Compound, Symmetry, Theory, Result
β-SrSi2, I41/amd, DFT-r2SCAN, cell volume V 273.4 Å³; number of atoms in the cell 12
Ag5Al7, No. 38, DFT-HSE06, unit-cell volume 402.3 Å³; number of formula units Z 2
BaSrAu4Al2Sn2, No. 74, MACE-MPA-0 (machine-learned potential), volume of the conventional unit cell (40 atoms) 982.0 Å³
PtAl3, No. 194, DFT-HSE06, volume of the conventional unit cell (8 atoms) 126.6 Å³; volume per atom 15.83 Å³
La2CrC2, No. 136, DFT-r2SCAN, cell volume V (Z = 4) 340.8 Å³; volume per atom 17.04 Å³
In2AlGaSe4, No. 121, DFT-r2SCAN, unit cell volume (16 atoms) 412.0 Å³; volume per atom 25.75 Å³
ThHf2O6, P-31m, DFT-r2SCAN, unit cell volume (9 atoms) 127.0 Å³
ScRhGa5, No. 123, DFT-r2SCAN, cell volume V (7 atoms) 117.5 Å³; volume per atom 16.79 Å³
In2BSbAs2, Imm2, DFT-r2SCAN, conventional cell volume (12 atoms) 299.6 Å³
SrRuFeGe2, I-4m2, PET-OMat-S (machine-learned potential), volume of the conventional unit cell (10 atoms) 189.9 Å³
InCuNiSn, No. 25, PET-OMat-S (machine-learned potential), unit cell volume 142.3 Å³; number of formula units Z 2
PtTe2, No. 164, DFT (LDA), cell volume (3 atoms) 71.38 Å³
La2GaN3, No. 15, r2SCAN+rVV10, unit cell volume (48 atoms) 739.7 Å³; volume per atom 15.41 Å³
Sr12AgPt3, No. 148, MACE-MPA-0 (machine-learned potential), "unit cell volume (hexagonal axes, Z = 3) 2108 Å³; volume per atom 43.92 Å³"
HgZn2Se3, P42/mnm, DFT-r2SCAN, volume of the unit cell (Z = 4) 625.7 Å³
K2LiVBr6, No. 12, r2SCAN+rVV10, conventional cell volume 566.8 Å³; number of atoms in the cell 20
scheelite-type BaMoO4, -, BLYP, unit-cell volume 430.8 Å³; number of atoms in the cell 24; volume per atom 17.95 Å³
V5CrRu4, No. 123, DFT-r2SCAN, unit-cell volume (10 atoms) 130.7 Å³
TiRhCu, C2/c, HISS, unit-cell volume (12 atoms) 164.6 Å³
PdNiSi, F-43m, DFT-PBE, cell volume V 175.4 Å³; number of atoms in the cell 12
SrAl2S4, No. 82, DFT-r2SCAN, unit cell volume (14 atoms) 341.0 Å³
BaCa2Pb, No. 63, DFT-r2SCAN, volume of the conventional unit cell (Z = 4) 650.6 Å³
MgPbSSe, No. 123, DFT-r2SCAN, unit cell volume (4 atoms) 97.58 Å³
rock-salt HfN, -, DFT-r2SCAN, unit cell volume 92.68 Å³; number of atoms in the cell 8; volume per atom 11.58 Å³